{"formula": "Ag1 Ir1 Y2", "sg": "Fm-3m", "xc": "r2SCAN meta-GGA", "unscreened free-electron (Drude) plasma energy [eV]": 4.96, "energy of the lowest plasmon mode [eV]": 10.35, "negative of the ratio of the real to the imaginary part of the permittivity at 633 nm": 0.06, "solar absorptivity of the opaque material [%]": 43, "VLT (10 nm film) [%]": 41, "average interband contribution to Im(ε) in the 800–2500 nm range": 27}
{"formula": "BaH2", "sg": "Pnma", "xc": "r2SCAN meta-GGA", "band-gap shift per unit pressure [meV/GPa]": -55.4, "calculated band-gap deformation potential dE_g/d ln V [eV]": 1.70, "calculated a_V (lowest direct gap) [eV]": 0.88, "bulk modulus [GPa]": 30.7}
{"formula": "Cd1 O3 Si1", "sg": "P2₁/c", "xc": "MACE-MPA-0 (a learned potential that was trained on PBE), at its own relaxed structure and not DFT's", "enthalpy of formation [eV atom⁻¹]": -2.1, "experimental value": "formation enthalpy = -1189 kJ/mol (monoclinic, 298 K)"}
{"formula": "cubic Li₂S(111)/monoclinic MnPS₃(001)", "xc": "r2SCAN+rVV10 with HSE06 band edges", "valence band lineup (Li₂S measured from MnPS₃) [eV]": 1.58, "conduction band lineup (Li₂S measured from MnPS₃) [eV]": 2.92}